Calculated properties

* Rb3Bi2PuTe6 (C2/m): r²SCAN+rVV10 E_above_hull 2 meV/atom, cohesion energy 3.16 eV/atom, density 6.06 g/cm3, DFT+SOC formation energy -0.912 eV/atom
* TbTmCF2 (P3m1): r²SCAN (remark: 4f levels left out) E_above_hull 4 meV/atom, density 8.77 g/cm3
* C18H19NO2 (P-1): r²SCAN+rVV10 E_above_hull 152 meV/atom, cohesion energy 4.98 eV/atom, density 1.30 g/cm3
* C13H13N3O6 (P-1): r²SCAN+rVV10 E_above_hull 383 meV/atom, cohesion energy 4.85 eV/atom, density 1.61 g/cm3
* FrLuSe2 (R-3m): r²SCAN+rVV10 E_above_hull 0.0 meV/atom, density 7.35 g/cm3, DFT+SOC formation energy -1.923 eV/atom
* CaCd4F10 (I4/mmm): r²SCAN E_above_hull 1 meV/atom, cohesion energy 3.85 eV/atom, density 5.74 g/cm3
* AgPdBr3 (P-1): r²SCAN+rVV10 E_above_hull 29 meV/atom, cohesion energy 2.80 eV/atom, density 5.73 g/cm3
* KFe(SO4)2·H2O (P2_1/m): r²SCAN+U E_above_hull 0.0 meV/atom, density 2.80 g/cm3 [measured: density 2.84 g/cm³ (krausite, specific gravity)]
* Cs2AgU2S6 (C2/m): r²SCAN+rVV10 E_above_hull 43 meV/atom, cohesion energy 4.68 eV/atom, density 5.17 g/cm3, DFT+SOC formation energy -1.489 eV/atom
* CaSnS3 (P2_1/c): r²SCAN+rVV10 E_above_hull 110 meV/atom, cohesion energy 4.18 eV/atom, density 3.26 g/cm3, DFT+SOC formation energy -1.195 eV/atom
* SrCaAg2I6 (R-3): r²SCAN+rVV10 E_above_hull 61 meV/atom, cohesion energy 3.11 eV/atom, density 4.63 g/cm3, DFT+SOC formation energy -1.167 eV/atom
* C14H10O2N4 (P-1): r²SCAN+rVV10 E_above_hull 297 meV/atom, cohesion energy 5.24 eV/atom, density 1.57 g/cm3